Computed values

Within r2SCAN, TmFe4B (P6/mmm) is found to have a B local moment (4f moments not included) of -0.19 Bohr magnetons.
Within r2SCAN, hcp Tm (P63/mmc) is found to have a Tm local moment (4f moments not included) of 0.34 Bohr magnetons.
cubic Er2V2O7 (Fd-3m, No. 227) was studied in r2SCAN+U, where its V local moment (4f moments not included) equals 0.84 Bohr magnetons.